First-principles data

According to r²SCAN+rVV10, cubic calcium fluoride has a cell volume (12 atoms) of 159.5 Å³.